Ti2MoGe (P4/mmm, No. 123) by r²SCAN => shortest Ti–Mo bond length 2.73 Å, shortest Ti–Ge bond length 2.74 Å
La3Os2O10 (C2/m, No. 12) by r²SCAN => shortest Os–O bond length 1.90 Å, shortest La–O bond length 2.41 Å
Mg2Pd5Sb2 (P4/mmm) by r²SCAN => shortest Pd–Sb bond length 2.59 Å, shortest Mg–Pd bond length 2.78 Å, closest Pd–Pd contact distance 2.78 Å, shortest Mg–Sb bond length 3.30 Å
Y12Ni6Sn (Im-3) by r²SCAN => closest Ni–Ni contact distance 2.34 Å, shortest Y–Ni bond length 2.66 Å, shortest Y–Sn bond length 3.49 Å
C16H13ClN2S (P-1, No. 2) by r²SCAN+rVV10 => shortest C–H bond length 1.08 Å, shortest C–N bond length 1.16 Å, closest C–C contact distance 1.37 Å, shortest C–S bond length 1.72 Å, shortest C–Cl bond length 1.74 Å
Rb2AgLuCl6 (Fm-3m, No. 225) by r²SCAN+rVV10 => shortest Lu–Cl bond length 2.56 Å, shortest Ag–Cl bond length 2.67 Å, shortest Rb–Cl bond length 3.70 Å
BaGd2Si3O10 (P21/m, No. 11) by r²SCAN => shortest Si–O bond length 1.61 Å, shortest Gd–O bond length 2.24 Å, shortest Ba–O bond length 2.69 Å
CaAg2NiF6 (Pmmn, No. 59) by r²SCAN+U => shortest Ni–F bond length 1.98 Å, shortest Ca–F bond length 2.21 Å, shortest Ag–F bond length 2.42 Å